Simulation summary

Compound; Space group; System; Theory; Remark; Result
AuCu5; P-62m, No. 189; fixed AuZn5 cell; LDA; -; electronic DOS in a window of about ±0.2 eV centered on the Fermi energy 0.323 states/eV per atom
tau-B6Co23; -; -; r²SCAN; -; "mean on-site interatomic force constant (IFC) for Co 177 N/m; mean on-site interatomic force constant (IFC) for B 173 N/m"
HgI3Ti; P-6c2, No. 188; -; r2SCAN+U+rVV10; -; "mh (∥ ab) 6.0 m_e; hole effective mass along c 0.26 m_e"
BiN9; P-1, No. 2; (100) slab; r2SCAN+rVV10; -; "surface IE (semilocal DFT) 6.74 eV; surface electron affinity (semilocal DFT) 4.22 eV"
Hf2Se3; Cc, No. 9; (010) slab; r2SCAN+rVV10; -; WF 4.3 eV
CoPSc2; Amm2, No. 38; -; r²SCAN; -; worst-axis ρ0λ 56.0 ×10⁻¹⁶ Ω m²
Ir2MoAl; P4/mmm; -; r²SCAN; -; "interband ε2 at 3 eV 20; interband ε2 at 5 eV 10"
Ba2Mg6Au3; P-62m; -; r²SCAN; -; "free-carrier plasma frequency 3.77 eV; root-mean-square Fermi velocity 5.19 ×10⁵ m/s; bulk resistivity × electron mean free path 19.5 ×10⁻¹⁶ Ω m²; lowest plasma frequency ωp 3.32 eV; maximum plasma energy ħω_p 4.53 eV; ρ0λ along the best axis 13.8 ×10⁻¹⁶ Ω m²"
LaZn3As3; Pnma; -; r2SCAN's bands fitted to HSE06's (with spin-orbit coupling); -; Eg of the adopted band structure in HSE06 with spin-orbit interaction 0.38 eV
InS(100)/YTaO4(010) interface; -; -; r2SCAN+rVV10; -; "work of separation (WoS) 0.30 J/m²; shortest film–substrate distance 2.22 Å; interfacial dipole 0.71 eV"
Zr3TiN4; Pm-3m; Ti and Zr on each other's sites, charge: 0; r²SCAN; -; formation energy of a close antisite pair -0.20 eV
BaGa2GeS6; P1, No. 1; -; r²SCAN; -; V/N 24 A^3/atom
InIr2La2; P4/mbm, No. 127; -; r²SCAN; -; "free-carrier plasma frequency 3.05 eV; root-mean-square Fermi velocity 4.42 ×10⁵ m/s; bulk resistivity × electron mean free path 24.4 ×10⁻¹⁶ Ω m²; lowest plasma frequency ωp 2.66 eV; maximum plasma energy ħω_p 3.72 eV; ρ0λ along the best axis 16.7 ×10⁻¹⁶ Ω m²"
Al5Co6Fe; Cmmm, No. 65; -; RPBE; on (010); "electrochemical double layer capacitance per unit area at the RPBE level 17.3 μF/cm²; zero-charge potential calculated with the RPBE functional -0.11 V"
Nb5C2; C2/c; -; r²SCAN; -; "interband ε2 at 0.5 eV 73; interband ε2 at 0.75 eV 59; interband ε2 at 1 eV 43; interband ε2 at 1.25 eV 35; interband ε2 at 1.5 eV 30; interband ε2 at 2 eV 23"
Ra2HgSb2; Ibam; -; r2SCAN+rVV10; -; "minimum Hg–Sb interatomic distance 2.96 Å; minimum Ra–Hg interatomic distance 3.50 Å"
As2CaO6; C2/m, No. 12; -; r²SCAN; -; V/N 15 A^3/atom
AgO8RhS2; C2/m, No. 12; -; r²SCAN; -; "mh* (∥ b) 1.4 m_e; effective mass of holes at 4° to the c-axis 2.0 m_e; hole effective mass at 4° from the normal to the bc plane 35 m_e"
Se3SiSn; P21/c, No. 14; Si_Se defect, site multiplicity 4, Wyckoff letter e, coordinates 0.51 0.72 0.81; r2SCAN+rVV10 with HSE06 band edges; further charges may be stable; "E(+/0) - E_VBM 0.27 eV; E_CBM - E(+/0) 1.94 eV; E(0/-) - E_VBM 0.88 eV; E_CBM - E(0/-) 1.33 eV; E(-/2-) - E_VBM 1.01 eV; E_CBM - E(-/2-) 1.20 eV"
CaFe3Ti4O12; Im-3; (211) surface, ending in O over O and Fe2Ti2O2, from the bulk band edges; r2SCAN+U; -; surface ionisation energy 4.9 eV
CaCu9Sc2; R-3m, No. 166; -; r²SCAN; -; "Sc 3d orbital occupancy per atom 1.9; occupied Sc 3d band centre relative to EF -2.09 eV; Cu 3d orbital occupancy per atom 9.8; occupied Cu 3d band centre relative to EF -3.23 eV"
ClKSSr; R3m, No. 160; -; r²SCAN; -; calculated band gap Eg 3.8 eV
1T-S2Ti; -; -; HSE06 + SOC; -; "S_undoped(300 K) 372 uV/K; S_undoped(600 K) 179 uV/K; S_undoped(900 K) 116 uV/K"
Bi7Ta3O18; P1; N on O's site, site 1a at 0.12 0.51 0.43; HSE06; -; "E(+/-) - E_VBM 0.93 eV; E_CBM - E(+/-) 2.73 eV"